Calculated properties

tetragonal ScMn<sub>2</sub>Ga<sub>5</sub> in I4/mmm was studied in PBEsol+DMFT at 600 K with a fixed double counting, where its magnetic ions' share of the states at the poorer edge of the gap by DMFT, taken as 0 if there is no gap or a wide band sets it equals 0.00 % and its mean lasting moment of the Mn atoms by DMFT equals 2.89 μB.
Within r2SCAN+U, triclinic Cr<sub>5</sub>VO<sub>10</sub> in P1 is found to have a formation energy of -2.3 eV per atom.